Simulation summary

Task: estimate the PBEsol+DMFT result for Ti₂ZnN in #166.
Answer: electronic heat capacity coefficient γ 8.484 mJ/(mol K²)

Q: What does r²SCAN give for ZrTiN2 in P4/mmm?
A: The heat capacity at constant pressure at 300 K is 81.2 J/(mol K), the specific heat at 300 K is 0.486 J/(g K) and the electrons part of heat capacity is 1.2 J/(mol K).

Q: What does PET-OMAD-S (machine-learned potential) give for Cu2In2TeS3 in C2?
A: The mean linear thermal expansion coefficient at 300 K is 6.152 10⁻⁶/K, the mean Grüneisen parameter at 300 K is 0.702, the heat capacity at constant pressure at 300 K is 187.04 J/(mol K) and the entropy at 298.15 K is 291.60 J/(mol K).

Task: estimate the r²SCAN+rVV10 result for La₂AlSiBr₂ in #156.
Answer: energy above hull 0.0 meV/atom, cohesive energy 4.78 eV/atom, states at Fermi level 0.23 per eV per atom, unenhanced Sommerfeld coefficient 3.30 mJ/(mol K²) and density 4.77 g/cm³

Q: What does r²SCAN give for Zr₄InGeC₂ in #187?
A: The energy above hull is 42 meV/atom, the cohesive energy is 6.40 eV/atom, the states at Fermi level is 0.35 per eV per atom, the unenhanced Sommerfeld coefficient is 6.64 mJ/(mol K²) and the density is 6.84 g/cm³.

Q: What does r²SCAN give for K₃PuO₄(OH)₂·2H₂O in #14?
A: The vibrational entropy (50 K) is 36 J/(mol K), the vibrational entropy (100 K) is 112 J/(mol K), the vibrational entropy (200 K) is 245 J/(mol K), the vibrational entropy (298 K) is 349 J/(mol K), the vibrational entropy (600 K) is 572 J/(mol K) and the vibrational entropy (1000 K) is 761 J/(mol K).

Q: What does r²SCAN give for SrRh₄Sn₆ in #121?
A: The energy above hull is 0.0 meV/atom, the cohesive energy is 4.51 eV/atom, the states at Fermi level is 0.27 per eV per atom, the unenhanced Sommerfeld coefficient is 6.9 mJ/(mol K²), the density is 8.47 g/cm³ and the formation energy with spin-orbit coupling is -0.591 eV/atom.

Q: What does r²SCAN give for ordered W₀.₅Mo₀.₅B in #26?
A: The energy above hull is 37 meV/atom, the cohesive energy is 6.92 eV/atom, the states at Fermi level is 0.46 per eV per atom, the unenhanced Sommerfeld coefficient is 2.16 mJ/(mol K²), the density is 12.08 g/cm³ and the formation energy with spin-orbit coupling is -0.410 eV/atom.

Task: estimate the r²SCAN result for Ca₃Pd₇P₄ in #12.
Answer: energy above hull 45 meV/atom, cohesive energy 4.35 eV/atom, states at Fermi level 0.45 per eV per atom, unenhanced Sommerfeld coefficient 14.7 mJ/(mol K²) and density 6.98 g/cm³

Q: What does r²SCAN give for HfZr₅N₅ in #12?
A: The energy above hull is 15 meV/atom, the cohesive energy is 7.13 eV/atom, the states at Fermi level is 0.40 per eV per atom, the unenhanced Sommerfeld coefficient is 10.4 mJ/(mol K²), the density is 8.13 g/cm³ and the formation energy with spin-orbit coupling is -1.788 eV/atom.

Task: estimate the PBEsol+DMFT result for the (100) facet of CaFePN in #129 (3.6 Å film).
Answer: electronic heat capacity coefficient γ 38.496 mJ/(mol K²)

Q: What does r²SCAN give for Y₂Au₈Ga in #71?
A: The energy above hull is 47 meV/atom, the cohesive energy is 4.05 eV/atom, the states at Fermi level is 0.33 per eV per atom, the unenhanced Sommerfeld coefficient is 8.7 mJ/(mol K²), the density is 14.05 g/cm³ and the formation energy with spin-orbit coupling is -0.553 eV/atom.

Q: What does r²SCAN give for Sr₄PtAu₃ in #25?
A: The energy above hull is 6 meV/atom, the cohesive energy is 3.73 eV/atom, the states at Fermi level is 0.48 per eV per atom, the unenhanced Sommerfeld coefficient is 8.96 mJ/(mol K²), the density is 8.23 g/cm³ and the formation energy with spin-orbit coupling is -0.824 eV/atom.

Task: estimate the r²SCAN+rVV10, harmonic result for RbLaCdTe3 in Cmcm.
Answer: ratio of the lowest phonon gap's upper edge to its lower (1 if there is no gap) by r2SCAN 1, zero-point energy by r2SCAN 16.6 meV per atom and vibrational entropy at 298 K by r2SCAN 294.0 J/(mol K)

Q: What does r²SCAN give for MgRh3 in Imm2?
A: The energy above hull is 0.0 meV/atom, the cohesive energy is 4.77 eV/atom, the states at Fermi level is 0.60 per eV per atom, the unenhanced Sommerfeld coefficient is 5.60 mJ/(mol K²) and the density is 9.79 g/cm³.

Q: What does PET-MAD, harmonic, at constant volume, on a structure that the potential relaxed and DFT didn't give for AlTi3N5 in C2/m?
A: The harmonic heat capacity at 298 K by a learned potential is 156.6 J/(mol K).